Simulation summary

[r2SCAN and r2SCAN+rVV10] CaSr₂P₄ (space group Fdd2) (remark: signs depend on the cell's orientation): electrons' part of the Pockels coefficient (r51) = 1.06 pm/V, electrons' part of the Pockels coefficient (r13) = 0.87 pm/V, electrons' part of the Pockels coefficient (r23) = -0.79 pm/V, electrons' part of the Pockels coefficient (r42) = -0.83 pm/V, electrons' part of the Pockels coefficient (r33) = -0.21 pm/V
[r2SCAN meta-GGA] ordered Hf₀.₅Ti₂.₅In₂ (space group P4/mmm): states at Fermi level with spin-orbit coupling = 0.50 per eV per atom
[SOGGA] Mn₅Si₃ (space group P6₃/mcm): density of states within about 0.4 eV of the Fermi level = 1.179 states/eV per atom
[r2SCAN+rVV10] RbLiBeTe2 (space group I-4m2): electron density of states mass = 0.43 m_e, effective density of conduction states at 300 K = 7e+18 per cm³, distance to the next conduction band = 0.57 eV, hole mass = 0.77 m_e, hole density of states mass = 4.7 m_e, effective density of valence states at 300 K = 2.6e+20 per cm³
[r2SCAN+rVV10] Ac₄SbBr₅ (space group C2/m): mean Bader basin volume (Ac) = 30.4 Å³, mean Bader basin volume (Sb) = 44.4 Å³, mean Bader basin volume (Br) = 40.5 Å³
[GGA-PBEsol] ZnSiCS (space group P3m1): calculated band gap = 1.28 eV
[r2SCAN+U] MnMgO₂ (space group R3̄m): hole mass (in the ab plane) = 2.8 m_e, hole mass (along c) = 1.8 m_e
[r2SCAN meta-GGA] NbV2Pt9 (space group P4/mmm): mean Bader basin volume (Nb) = 11.4 Å³, mean Bader basin volume (V) = 9.4 Å³, mean Bader basin volume (Pt) = 16.9 Å³